Formula	Space group	System	Method	Remark	Result	observed
Ca8P5Br	I-4	-	r²SCAN	-	mean Bader charge (Ca) 1.41 e; mean Bader charge (P) -2.07 e; mean Bader charge (Br) -0.92 e	-
bcc Nb(110)/orthorhombic LaScO3(100) interface	-	-	r2SCAN+rVV10 with HSE06 band edges	this method failed a lab check: a barrier's change between two metals on one substrate	electron barrier 1.28 eV; hole barrier 4.56 eV	-
Cs2LiAmCl6	Fm-3m	-	r2SCAN+rVV10	-	other spins edge below the valence band top 1.52 eV; other spins edge above the conduction band bottom 2.58 eV	-
cubic KCl(100) on a cubic CaTe(100) substrate, lattice match 2	-	-	r2SCAN+rVV10 with HSE06 band edges	-	valence offset (film less substrate) -3.18 eV; conduction offset (film less substrate) 1.39 eV	-
Nb5B6	Cmmm	-	r²SCAN	-	rms displacement along one axis at 0 K (Nb) 0.029 Å; rms displacement along one axis at 0 K (B) 0.053 Å	-
NH4NaSO4·2H2O	P212121	-	r2SCAN+rVV10	without LO-TO splitting	top optical phonon 3595 cm-1	-
antiperovskite Sr3SnO	-	-	r2SCAN+rVV10	-	shear modulus 41.5 GPa; Young's modulus 97.9 GPa; Poisson ratio 0.18; density 4.91 g/cm³; hydrostatic bulk modulus 50.8 GPa; universal anisotropy index 0.01	density = 4.78 g/cm³ (perovskite type)
La2SiO4Se	Pbcm	vacant silicon site (VSi), at the defect's most favorable μ limit	r2SCAN with HSE06 band edges	further charges may be stable	formation energy with Fermi level at valence band top (charge 0) 3.57 eV; formation energy with Fermi level at valence band top (charge -3) 4.00 eV; formation energy with Fermi level at valence band top (charge -4) 4.96 eV	-
YbAl3CmO7	Cmm2	-	r²SCAN	-	states at the Fermi level per eV per atom of its element (Yb 5d) 0.009; states at the Fermi level per eV per atom of its element (Yb 4f) 3.08; states at the Fermi level per eV per atom of its element (Al 3p) 0.002; states at the Fermi level per eV per atom of its element (Cm 6d) 0.009; states at the Fermi level per eV per atom of its element (Cm 5f) 0.025; states at the Fermi level per eV per atom of its element (O 2p) 0.003	-
Mg4IrPt3	P4/mmm	-	r²SCAN	-	nearest neighbours (Mg–Ir) 2.69 Å; nearest neighbours (Mg–Pt) 2.69 Å	-
BaLu2O4	Cmcm	-	PBEsol	-	lowest optical phonon at the zone centre (negative if imaginary) 45.91 cm⁻¹	-
ErCoGe	P6_3mc	-	r²SCAN	-	volume 18 Å³/atom	-
tetragonal CdZnTe2(100) [zincblende (110)] on a cubic InSb(110) substrate	-	-	r2SCAN+rVV10	not checked against measurements	valence offset (film less substrate) -0.59 eV; conduction offset (film less substrate) 0.64 eV	-
barium orthogermanate (Ba2GeO4)	P2_1/c	fluorine replacing oxygen (FO), 4e (0.3, 0.51, 0.07)	r2SCAN with HSE06 band edges	-	zero phonon line (hole capture at charge -1) 3.43 eV; relaxation energy (hole capture at charge -1) 1.52 eV; emission peak if radiative (hole capture at charge -1) 1.91 eV; emission width at 300 K (hole capture at charge -1) 0.73 eV	-
amorphous Ta0.64Mg0.36O1.96	-	-	r2SCAN+rVV10	a learned potential made the glass	density 6.829 g/cm³; Young's modulus 102.660 GPa; mean coordination of the cations 5.490; mean bond length 1.992 Å; formation energy -3.039 eV/atom	-
InSbF6	R-3	-	r²SCAN	-	electronic permittivity by r2SCAN 2.78	-
LaBiO3	C2/c	-	r2SCAN shifted to the HSE06 gap	-	onset of direct absorption at 1 per μm 4.35 eV; calculated onset above band gap 0.04 eV; onset of direct absorption at 10 per μm 4.88 eV; direct absorption at 589 nm 0.00 per μm; efficiency of an ideal solar cell 0.5 μm thick by direct absorption 0.0 %	-
AlN(000-1) contacted by ZrCu5	-	-	r2SCAN with HSE06 band edges	this method failed its lab check	electron barrier 2.59 eV; hole barrier 3.02 eV	-
Ba4Ni	Fdd2	-	r²SCAN	-	volume 52 Å³/atom	-
beta-MoGe2	I4/mmm	-	r²SCAN	-	states at the Fermi level per eV per atom of its element (Mo 4d) 0.24; states at the Fermi level per eV per atom of its element (Ge 4s) 0.013; states at the Fermi level per eV per atom of its element (Ge 4p) 0.040	-
Ba3Sr2CaTe6	C2/m	-	r2SCAN+rVV10	-	mean Bader charge (Ba) 1.40 e; mean Bader charge (Sr) 1.49 e; mean Bader charge (Ca) 1.51 e; mean Bader charge (Te) -1.45 e	-
GeAs4Se8	F-43m	-	r2SCAN+rVV10 shifted to the HSE06 gap	-	direct absorption at 589 nm 29 per μm; efficiency of an ideal solar cell 0.5 μm thick by direct absorption 15.7 %	-
triclinic CaSi2O5	-	lithium replacing calcium (LiCa), site multiplicity 2, Wyckoff letter i, coordinates 0.11, 0.53, 0.21	DD-RSH-CAM	further charges may be stable	transition level above valence band (0/-1) 2.43 eV; transition level below conduction band (0/-1) 6.54 eV	-
YVO4	I41/amd	-	PBE0	-	calculated least direct gap 5.36 eV; density 4.26 g/cm³; energy above competing phases -204 meV/atom	optical gap = 4.0 eV (absorption edge, approximate), density = 4.22 g/cm³ (298 K)
chalcopyrite CuBSe2	I-42d	-	r²SCAN	-	energy of formation -0.2 eV/atom	-
ordered Nb2W2.5Mo0.5	P4/mmm	-	r²SCAN	-	volume 17 Å³/atom	-
Ni3IrZn4	Pmmm	-	r²SCAN	-	volume 12 Å³/atom	-
C4H8N10O8	P-1	at 4.5 GPa	r2SCAN+rVV10	-	hole mass (harmonic mean over directions) 3.253 m_e	-
Ba3CoPu2O9	P-3m1	-	r2SCAN+U	-	net moment 0.0 μB/atom	-
C10H18MnN2O8	P21/c	-	r2SCAN+rVV10	-	energy above hull 182 meV/atom; cohesive energy 4.53 eV/atom; density 1.60 g/cm³	-
CuH	P63mc	-	r²SCAN	-	mean on site force constant (Cu) 73 N/m; mean on site force constant (H) 72 N/m	-
Na2CaHgSb2	Pmc21	-	r2SCAN+rVV10 shifted to the HSE06 gap	-	calculated onset above band gap 0.19 eV; onset of direct absorption at 10 per μm 1.69 eV; direct absorption at 589 nm 35 per μm; efficiency of an ideal solar cell 0.5 μm thick by direct absorption 9.8 %	-